First-principles data

* farringtonite-type MgCo2P2O8: r2SCAN+U elastic constant C44 44.4 GPa, elastic constant C55 34.4 GPa, elastic constant C66 35.0 GPa, elastic constant C15 -3.3 GPa, elastic constant C25 4.9 GPa, elastic constant C35 -14.2 GPa
* C2H8Li2N10O3 in P-1, triclinic: r2SCAN+rVV10 elastic constant C44 19.8 GPa, elastic constant C55 13.1 GPa, elastic constant C66 14.0 GPa, elastic constant C14 -6.4 GPa, elastic constant C15 3.5 GPa, elastic constant C16 6.5 GPa
* Cu3YS3 in R-3, rhombohedral: r2SCAN elastic constant C15 -8.3 GPa
* HfAuSi in C2/m: r2SCAN elastic constant C46 2.0 GPa
* Ga11LaSr2O20 in Cm, monoclinic: r2SCAN elastic constant C11 149 GPa, elastic constant C12 70.5 GPa, elastic constant C13 78.8 GPa, elastic constant C22 211 GPa, elastic constant C23 98.2 GPa, elastic constant C33 226 GPa
* AgCd2InS4 in Cm: r2SCAN+rVV10 elastic constant C44 13.6 GPa, elastic constant C55 15.8 GPa, elastic constant C66 12.8 GPa, elastic constant C15 7.4 GPa, elastic constant C25 -0.3 GPa, elastic constant C35 1.4 GPa
* AgYbSb in Pnma, orthorhombic: r2SCAN elastic constant C44 28.2 GPa, elastic constant C55 22.4 GPa, elastic constant C66 29.6 GPa
* Al4Cu4Ba3 in I-43m, cubic: r2SCAN (remark: elastically unstable) elastic constant C11 85.8 GPa, elastic constant C12 26.8 GPa, elastic constant C44 -16.1 GPa
* WVF6 in R-3, rhombohedral: r2SCAN+U elastic constant C15 2.7 GPa
* Y3Ca2S6 in C2/m, monoclinic: r2SCAN elastic constant C44 46.1 GPa, elastic constant C55 46.1 GPa, elastic constant C66 43.2 GPa, elastic constant C15 -12.4 GPa, elastic constant C25 12.2 GPa, elastic constant C35 0.2 GPa
* P4N4Cl8 (K form): r2SCAN+rVV10 elastic constant C11 29.0 GPa, elastic constant C12 5.8 GPa, elastic constant C13 2.9 GPa, elastic constant C33 28.6 GPa, elastic constant C44 6.1 GPa, elastic constant C66 11.3 GPa
* MgSeO3·2H2O in P2_1/c, monoclinic: r2SCAN elastic constant C11 141 GPa, elastic constant C12 32.0 GPa, elastic constant C13 30.6 GPa, elastic constant C22 77.5 GPa, elastic constant C23 29.3 GPa, elastic constant C33 64.7 GPa
* ScHfN in P3m1: r2SCAN elastic constant C11 308 GPa, elastic constant C12 57.8 GPa, elastic constant C13 61.2 GPa, elastic constant C33 272 GPa, elastic constant C44 37.7 GPa, elastic constant C14 22.1 GPa
* RhV12Si3 in Pmmm, orthorhombic: r2SCAN elastic constant C11 347 GPa, elastic constant C12 139 GPa, elastic constant C13 151 GPa, elastic constant C22 371 GPa, elastic constant C23 131 GPa, elastic constant C33 365 GPa
* SrPd4Al6 in P-6m2: r2SCAN elastic constant C11 175 GPa, elastic constant C12 85.4 GPa, elastic constant C13 82.1 GPa, elastic constant C33 187 GPa, elastic constant C44 52.5 GPa
* Mo4W2VNb2 in C2/m, monoclinic: r2SCAN elastic constant C44 89.4 GPa, elastic constant C55 137 GPa, elastic constant C66 73.6 GPa, elastic constant C15 -0.1 GPa, elastic constant C25 0.4 GPa, elastic constant C35 0.2 GPa